First-principles data

Hf1 Lu2 O6 Zn1 in P2_1; r2SCANh; unit-cell volume (Z = 2) 245.4 Å³
Ge1 Li4 Se4 in Pnma; r2SCAN+rVV10; cell volume V 770.4 Å³; number of formula units Z 4
Al2 La1 Pd1 in Cmcm; r2SCAN; cell volume V 344.0 Å³; number of atoms in the cell 16
In1 P1 S3 Zn3 in R3m; r2SCAN+rVV10; volume of the conventional unit cell (hexagonal axes, Z = 3) 503.3 Å³
MnCuP in Pnma; LDA; volume of the conventional unit cell 131.3 Å³; number of formula units Z 4; volume per atom 10.94 Å³
Al2 B1 P3 in Immm; PBEsol (remark: doubtful: it relaxed to a cell whose proportions differ from the given one's by over 8%); conventional cell volume (12 atoms) 164.5 Å³
CsCl-type lithium auride in Pm-3m; PBEsol; cell volume 28.69 Å³; number of formula units Z 1
Sn3 Y5 in P6_3/mcm; HSE06; volume of the unit cell (16 atoms) 455.5 Å³
K2NdAs5O15 in Cc; r2SCAN; unit cell volume (Z = 4) 1435 Å³; volume per atom 15.60 Å³
Co1 Pt3 in P4/mmm; PET-OMat-S (machine-learned potential); cell volume V 58.12 Å³; number of formula units Z 1; volume per atom 14.53 Å³
Li2GeO3 in Cmc21; PET-MAD-S 1.6 (machine-learned potential); cell volume 252.8 Å³; number of formula units Z 4
Nd3 O6 Tm1 in R-3; r2SCAN; conventional cell volume (hexagonal axes, Z = 6) 984.0 Å³
Mo1 O6 Re1 in P42_12; PET-MAD-S 1.6 (machine-learned potential); cell volume V 213.9 Å³; number of formula units Z 2
Au1 N1 Zr3 in Pm-3m; PET-OMat-S (machine-learned potential); unit cell volume 88.52 Å³; number of formula units Z 1
CsCl-type AgGd; MACE-MPA-0 (machine-learned potential); cell volume V (2 atoms) 50.10 Å³
Cu2Se3 in P2/m; r2SCAN+rVV10; unit cell volume (40 atoms) 790.8 Å³